Calculated properties

DFT-PBEsol gives Ag2ZnF4 [Pbam] a total spin moment of 0.00 μB per formula unit.